First-principles data

crystal  space group  system  method  remark  result
cubic LaBi (100)/monoclinic NdPO<sub>4</sub> (001) junction  -  -  r2SCAN+rVV10  this method failed a lab check: work of separation  work of interfacial separation 0.99 J/m2
Fe<sub>5</sub>P<sub>6</sub>O<sub>22</sub>  No. 4  -  r2SCAN+U shifted to the HSE06 gap  -  n<sub>∞</sub> 1.79; optical permittivity ε<sub>opt</sub> 3.20; optical constant n at 589 nm 1.83; long-wavelength birefringence 0.034; 589 nm birefringence 0.026; energy at which direct absorption first reaches 1 per micrometre 1.48 eV
Cu2ZrSeS2  C2/m  electrons  HSE06 + spin-orbit coupling  -  Seebeck coefficient (1e+18 cm⁻³ doping, 300 K) -482 uV/K; Seebeck coefficient (1e+19 cm⁻³ doping, 300 K) -287 uV/K; Seebeck coefficient (1e+20 cm⁻³ doping, 300 K) -121 uV/K; Seebeck coefficient (1e+21 cm⁻³ doping, 300 K) -20 uV/K
CrMo<sub>3</sub>V<sub>2</sub>  No. 65  -  r2SCAN  -  width of the hyperbolic region 0.00 eV; mean imaginary part of the interband dielectric function from 800 to 2500 nm 38
Y<sub>4</sub>N<sub>3</sub>  No. 166  -  r2SCAN with the coupling to phonons  -  r2SCAN electronic specific heat coefficient γ, including any spin-orbit correction 4.17 mJ/(mol K²)
PuErRb<sub>2</sub>Te<sub>4</sub>  No. 10  -  r2SCAN+rVV10  -  shortest Er–Te distance 3.07 Å; shortest Pu–Te distance 3.15 Å; shortest Rb–Te distance 3.59 Å
Cu<sub>2</sub>Sb  No. 129  -  r2SCAN  -  intrinsic resistivity at 300 K 9 μΩ-cm
Rh<sub>12</sub>FeCr<sub>3</sub>  No. 123  -  r2SCAN  -  computed bandgap 0.0 eV
RbMnSe<sub>2</sub>O<sub>8</sub>  No. 2  -  HSE06  -  computed bandgap 3.2 eV
rhombohedral SrCN<sub>2</sub> (11-20) on top of hexagonal CdBr<sub>2</sub> (0001) [4H polytype], lattice match 2  -  -  r2SCAN+rVV10 with HSE06 band edges  -  hole barrier from SrCN<sub>2</sub> into CdBr<sub>2</sub> 2.96 eV; electron barrier from CdBr<sub>2</sub> into SrCN<sub>2</sub> 3.48 eV
Ga<sub>2</sub>Zn<sub>3</sub>La<sub>3</sub>  No. 63  -  r2SCAN  -  La 5d orbital occupancy per atom 2.4; barycentre of the filled part of the La 5d band referenced to the Fermi energy -1.78 eV; La 4f orbital occupancy per atom 0.2; barycentre of the filled part of the La 4f band referenced to the Fermi energy -1.14 eV; Zn 3d orbital occupancy per atom 9.9; barycentre of the filled part of the Zn 3d band referenced to the Fermi energy -7.21 eV
perovskite WLaN<sub>3</sub>  -  temperature: 300, grain: 20  Boltzmann equation in PBEsol  -  average lattice thermal conductivity at 300 K from the Boltzmann transport equation (PBEsol) 6.39 W/(m·K); lowest directional κ<sub>L</sub> at 300 K from the PBEsol phonon Boltzmann transport equation 6.31 W/(m·K); lattice thermal conductivity anisotropy κ<sub>max</sub>/κ<sub>min</sub> at 300 K (PBEsol, BTE) 1.02; PBEsol-BTE average phonon linewidth normalized by frequency at 300 K 2.13 %; coherence fraction κ<sub>C</sub>/κ<sub>L</sub> at 300 K (PBEsol, BTE) 7.44 %; mean phonon thermal conductivity κ<sub>ph</sub> at 300 K and 20 nm grain size from the Boltzmann transport equation with PBEsol force constants 3.78 W/(m·K)
MnAg<sub>2</sub>Cs<sub>2</sub>Br<sub>6</sub>  No. 166  -  HSE06  -  computed bandgap 2.8 eV
IrAsP  No. 14  -  HSE06  -  computed bandgap 1.3 eV
Zn<sub>3</sub>AuBa<sub>2</sub>Ge<sub>4</sub>  No. 115  -  r2SCAN  -  Ba-5d N(E<sub>F</sub>) per eV per Ba atom 0.26; Au-5d N(E<sub>F</sub>) per eV per Au atom 0.15; Zn-3d N(E<sub>F</sub>) per eV per Zn atom 0.013; Ge-4s N(E<sub>F</sub>) per eV per Ge atom 0.029; Ge-4p N(E<sub>F</sub>) per eV per Ge atom 0.47
AlGa<sub>4</sub>B<sub>3</sub>Sb<sub>8</sub>  No. 25  -  PET-OMat-S (machine-learned potential)  -  E<sub>f</sub> 0.2 eV per atom
Sn<sub>2</sub>Zr<sub>8</sub>C<sub>3</sub>N<sub>3</sub>  No. 164  -  r2SCAN  -  computed bandgap 0.0 eV
(010) AgDySe<sub>2</sub> surface  No. 19  top layer Se, then Se and DyAg  r2SCAN  4f levels left out  computed E<sub>gap</sub> at the surface 1.57 eV
MnCu<sub>2</sub>YSr<sub>2</sub>O<sub>7</sub>  No. 46  -  r2SCAN+U shifted to the HSE06 gap  -  computed onset energy in excess of the band gap E<sub>g</sub> 0.09 eV; energy at which direct absorption first reaches 10 per micrometre 2.72 eV; direct-transition absorption coefficient α(589 nm) 0.00 per μm; ideal PCE at 0.5 μm absorber thickness (direct transitions only) 16.6 %
OsLaSi<sub>2</sub>  No. 11  -  r2SCAN  -  E<sub>f</sub> -0.8 eV per atom
Al<sub>2</sub>ZnAs<sub>2</sub>Te  No. 31  -  r2SCAN  -  G-modulus 37 GPa; modulus of elasticity 94 GPa
NiPt(BO₃)₂  R3̄, #148  T = 600 K  r2SCAN+U  -  median MFP of heat-carrying phonons 44 nm; median v<sub>g</sub> of heat-carrying phonons 3.6 km/s; thermal-conductivity-weighted median phonon lifetime 11 ps
Cu<sub>3</sub>Ti<sub>2</sub>Zr<sub>3</sub>  No. 71  -  r2SCAN  -  ρλ figure of merit along the worst transport axis 28.1 ×10⁻¹⁶ Ω m²; charge-current spin polarization P<sub>j</sub> -26 %
Pt<sub>7</sub>HfCa<sub>2</sub>P<sub>3</sub>  No. 119  -  r2SCAN  metallic, and in good metals electrons carry most of the heat  bulk modulus divided by modulus of rigidity 2.90; longitudinal wave speed c<sub>L</sub> 4.33 km/s; transverse acoustic velocity 2.11 km/s; mean sound velocity v<sub>m</sub> 2.37 km/s; T<sub>Debye</sub> 273 K; minimal lattice thermal conductivity (k<sub>min</sub>) 0.71 W/(m·K)